[r²SCAN] Na₂KB₃O₆ (space group P1, triclinic): magnetic moment per formula unit = 0.00 μB
[GGA-PBEsol] GaCr₂As (space group P2₁, monoclinic) (remark: another spin order may be lower): magnetic moment per formula unit = 1.09 μB
[GGA-PBE] CuSmLaO₄ (space group I4mm, tetragonal) (remark: another spin order may be lower): magnetic moment per formula unit = 4.8 μB
[r2SCAN+U] W₃FeK₈O₁₆ (space group P2/m, monoclinic): magnetic moment per formula unit = 0.00 μB
[r2SCAN+U+rVV10] V₃O₅F (space group Pc, monoclinic): magnetic moment per formula unit = 4.00 μB
[r²SCAN] PdZnRb₂F₆ (space group Fm3̄m, cubic): magnetic moment per formula unit = 0.00 μB
[GGA-PBE] FeCo (space group Pm3̄m, cubic): magnetic moment per formula unit = 4.45 μB
[r2SCAN+U] quadruple perovskite Fe₄Cu₃TmO₁₂ (remark: 4f moments left out): magnetic moment per formula unit = 0.00 μB
[HSE] InZn₂LiSe₄ (space group Pmn2₁, orthorhombic): magnetic moment per formula unit = 0.00 μB
[GGA-PBEsol] GaCdHf₄C₂ (space group P6̄m2, hexagonal): magnetic moment per formula unit = 0.00 μB
[r²SCAN] ErAl3C3 (space group Pnma) (remark: 4f moments left out): magnetic moment per formula unit = 0.00 μB
[PBE+U] MgNi3Mn4O12 (space group Im-3) (remark: another spin order may be lower): magnetic moment per formula unit = 6.0 μB
[r2SCAN+U+rVV10] MoF₅ (space group C2/m, monoclinic): magnetic moment per formula unit = 0.00 μB
[HSE] CsK3F4 (space group I-43m): magnetic moment per formula unit = 0.00 μB
[r²SCAN] RhNa₂TeO₆ (space group R3, rhombohedral): magnetic moment per formula unit = 0.00 μB
[optB86b-vdW] CdMn₃Ge₂ (space group P6/mmm, hexagonal) (remark: another spin order may be lower): magnetic moment per formula unit = 7.61 μB
[r2SCAN+rVV10] Sn₂HfO₆ (space group Pnnm, orthorhombic): magnetic moment per formula unit = 0.00 μB
[r2SCAN+rVV10] Rh₃La₂SrSi₃ (space group Pmmn, orthorhombic): magnetic moment per formula unit = 0.00 μB
[TASK] Bi₂Eu₂Sr (space group P3̄m1, trigonal) (remark: another spin order may be lower): magnetic moment per formula unit = 14.0 μB
[AM05] Ga₂Co₄VMg (space group P4/mmm, tetragonal): magnetic moment per formula unit = 0.48 μB
[PBE+U] LiFeC2O6 (space group R32) (remark: another spin order may be lower): magnetic moment per formula unit = 5.0 μB
[r²SCAN] Ba₂CN₂F₂ (space group P3̄m1, trigonal): magnetic moment per formula unit = 0.00 μB
[r²SCAN] BiPO₄ (space group I4₁/amd, tetragonal): magnetic moment per formula unit = 0.00 μB
[GGA-PBEsol] Ru₂PbSrO₆ (space group Pmn2₁, orthorhombic) (remark: another spin order may be lower): magnetic moment per formula unit = 3.28 μB